DFT results

r2SCAN+U+rVV10 shifted to the HSE06 gap gives CsUVBr6 (P312) a refractive index at 589 nm (across c) of 1.78 and a refractive index at 589 nm (along c) of 1.74. r2SCAN+rVV10 gives beta-VO(SO4) (Pnma, no. 62) a lowest optical vibration at Γ of 53 cm⁻¹. r2SCAN+rVV10 predicts that Al40.7Ba5O31N23.4 glass (remark: a learned potential made the glass; this method failed its lab check; its conductivities tend to be low) has a Allen-Feldman thermal conductivity (600 K) of 1.41 W/(m K). HSE06 hybrid DFT gives H at an interstitial site in wurtz-stannite Li2CdSiS4 a transition level above valence band (+1/-1) of 2.62 eV and a transition level below conduction band (+1/-1) of 1.25 eV.